Cs2CeTb2Se6 (No. 12) by r2SCAN+rVV10 -> ΔE(VB1–VB2) 0.00 eV